Simulation summary

DFT-HSE06 run on Ba4O12PbZr3 in Im-3m finished: cell volume = 596.7 Å³, number of atoms in the cell = 40, volume per atom = 14.92 Å³
DFT-PBEsol run on FePdSc2 in P4/mmm finished: volume of the conventional unit cell = 63.20 Å³, number of atoms in the cell = 4
r2SCAN+rVV10 run on Bi2O4Pb in C2/m finished: volume of the conventional unit cell = 757.3 Å³, number of formula units Z = 6, volume per atom = 18.03 Å³
PET-MAD-S 1.6 (machine-learned potential) run on Br4GeK2 in C2/m finished: cell volume V (Z = 2) = 446.3 Å³, volume per atom = 31.88 Å³
DFT-r2SCAN run on Hg2U in P6/mmm finished: conventional cell volume = 69.60 Å³, number of formula units Z = 1
r2SCAN+U run on TlBa2PuO6 in C2/m finished: unit cell volume = 361.0 Å³, number of atoms in the cell = 20
DFT-PBEsol run on Ba2Se6SnTi in P4/mmm finished: cell volume V (10 atoms) = 273.5 Å³
DFT-PBEsol run on B4CrW in P6/mmm finished: conventional cell volume (Z = 2) = 96.89 Å³
DFT-PBE run on Mo2NbO10V in P4mm finished: conventional cell volume = 205.7 Å³, number of formula units Z = 1
PET-MAD-S 1.6 (machine-learned potential) run on BiIn4Se3 in I4/mmm finished: volume of the conventional unit cell = 428.1 Å³, number of atoms in the cell = 16
OFR2 run on chalcopyrite CuSe2Tl finished: unit-cell volume = 402.1 Å³, number of atoms in the cell = 16, volume per atom = 25.13 Å³
DFT-r2SCAN run on Al3Pd4Si in R3 finished: cell volume V (hexagonal axes, Z = 3) = 341.3 Å³
SevenNet-0 (machine-learned potential) run on LaLu2NbO7 in Cmcm finished: unit cell volume (Z = 4) = 590.5 Å³
PET-OMat-S (machine-learned potential) run on MgAgBi in F-43m finished: unit cell volume = 305.6 Å³, number of atoms in the cell = 12
r2SCAN+SOC run on GaMgTiZn in Pmmm finished: volume of the conventional unit cell = 63.99 Å³, number of formula units Z = 1
r2SCAN+D3(BJ) run on Bi2Sb2S3Te3 in R-3m finished: cell volume (hexagonal axes) = 876.2 Å³, number of formula units Z = 3